First-principles data

Calculations on Co$_2$NbSi$_3$ (cobalt niobium silicide) [P-4m2] with PET-OMat-S (machine-learned potential) yield a unit-cell volume (Z = 1) of 84.56 Å³.

With r2SCAN+rVV10, we obtain for Na$_2$CeNp$_2$S$_6$ (sodium cerium neptunium sulfide) [C2/m] a conventional cell volume (22 atoms) of 558.8 Å³.

Calculations on SnSi6C4Ge3 [R3m] with PBE yield a cell volume (hexagonal axes) of 623.4 Å³, a number of atoms in the cell of 42 and a volume per atom of 14.84 Å³.

With HSE06, we obtain for Ag$_2$ZnSiS$_2$Se$_2$ [Fmm2] a volume of the conventional unit cell (Z = 4) of 726.8 Å³.

With PET-MAD-S 1.6 (machine-learned potential), we obtain for KTe$_2$Se$_6$ [R-3m] a cell volume (hexagonal axes, Z = 6) of 1862 Å³.

Calculations on Cu$_2$ScGaS$_4$ (copper scandium gallium sulfide) [I-4] with r2SCAN yield a unit-cell volume (16 atoms) of 315.6 Å³.

With r2SCAN, we obtain for InNi₂Tm [Fm3̄m, No. 225] a unit cell volume of 259.2 Å³ and a number of atoms in the cell of 16.

Calculations on MoFe$_2$B$_4$ (molybdenum iron boride) [Immm] with PBEsol yield a cell volume of 113.4 Å³ and a number of formula units Z of 2.

With HSE06, we obtain for In$_3$Al$_5$As$_8$ (indium aluminum arsenide) [Pm] a volume of the conventional unit cell of 397.0 Å³ and a number of formula units Z of 1.

Calculations on K$_2$Pt$_4$Se$_3$S$_3$ [Cm] with MACE-MPA-0 (machine-learned potential) yield a volume of the unit cell of 602.4 Å³ and a number of formula units Z of 2.

Calculations on SrTi$_3$O$_4$ (strontium titanium oxide) [P-3m1] with r2SCAN+U yield a volume of the conventional unit cell of 117.8 Å³, a number of atoms in the cell of 8 and a volume per atom of 14.73 Å³.

With rVV10+U, we obtain for K2PtCl6-type Rb$_2$MoBr$_6$ a unit cell volume of 1137 Å³ and a number of formula units Z of 4.